With HSE, we obtain for the In(Ga)–F(i) pair in wurtzite GaN (remark: In_Ga–F_i(+1) is lower with its parts further apart; In_Ga–F_i can rearrange into a lower defect; the host may rearrange around In_Ga–F_i(+1)) a metastable (0/+1) donor level above the valence band of 0.56 eV and a metastable (0/+1) donor level below the conduction band of 2.64 eV.
With r²SCAN, we obtain for the Mg(Hf) defect in monoclinic HfO2 a metastable (-1/0) acceptor level above the valence band of 0.58 eV and a metastable (-2/-1) double acceptor level above the valence band of 0.37 eV.
With r²SCAN, we obtain for the N(O)–W(In) pair in monoclinic InGaZnO4 [#10] (an ordered alloy) (remark: N_O–W_In(+7) has rearranged away from the named sites; N_O–W_In(+7) may not be converged) a metastable (+6/+7) transition level above the valence band of -0.39 eV.
Calculations on C on Si's site next to Mg on Si's site in beta-Si3N4 [P63/m] with r²SCAN yield a metastable (-3/-2) triple acceptor level above the valence band of 4.34 eV.
Calculations on the B(Al)–N(i) pair in w-AlN with HSE (remark: the host may rearrange around B_Al–N_i(-3); B_Al–N_i(-3) may not be converged) yield a metastable (-3/-2) triple acceptor level above the valence band of 4.21 eV and a metastable (-3/-2) triple acceptor level below the conduction band of 1.39 eV.
Calculations on the Al(Zr)–F(i) pair in monoclinic ZrO2 with r²SCAN (remark: Al_Zr–F_i can rearrange into a lower defect) yield a metastable (-2/-1) double acceptor level above the valence band of 1.07 eV.
Calculations on the S(O)–Li(i) pair in low quartz (SiO2) with HSE (remark: S_O–Li_i(+1) is lower with its parts further apart; the host may rearrange around S_O–Li_i(0)) yield a metastable (0/+1) donor level above the valence band of 6.86 eV and a metastable (0/+1) donor level below the conduction band of 0.92 eV.
Calculations on the Al(La)–Zr(La) pair in hexagonal La2O3 with HSE yield a metastable (0/+1) donor level above the valence band of 4.77 eV, a metastable (0/+1) donor level below the conduction band of 0.53 eV, a metastable (-1/0) acceptor level above the valence band of 4.56 eV and a metastable (-1/0) acceptor level below the conduction band of 0.75 eV.
With r²SCAN, we obtain for O vacancy in alpha-SnO [P4/nmm] a metastable (+1/+2) double donor level above the valence band of 0.09 eV and a metastable (0/+1) donor level above the valence band of 0.00 eV.
With HSE, we obtain for P on Si's site next to interstitial H in Si2N2O [Cmc21] (remark: some electrons of P_Si–H_i(-4) may be the host's own; P_Si–H_i(-4) may not be converged; the host may rearrange around P_Si–H_i(-4)) a metastable (-4/-3) transition level above the valence band of 5.78 eV and a metastable (-4/-3) transition level below the conduction band of 0.83 eV.
Calculations on the F(O)–P(Si) pair in zircon-type HfSiO4 with HSE (remark: some electrons of F_O–P_Si(-6) may be the host's own; F_O–P_Si(-6) may not be converged; the host may rearrange around F_O–P_Si(-6)) yield a metastable (-6/-5) transition level above the valence band of 6.14 eV and a metastable (-6/-5) transition level below the conduction band of 1.10 eV.
Calculations on the H(i) defect in θ-Al2O3 [#12] with HSE yield a metastable (0/+1) donor level above the valence band of 5.41 eV, a metastable (0/+1) donor level below the conduction band of 1.15 eV, a metastable (-1/0) acceptor level above the valence band of 3.27 eV and a metastable (-1/0) acceptor level below the conduction band of 3.30 eV.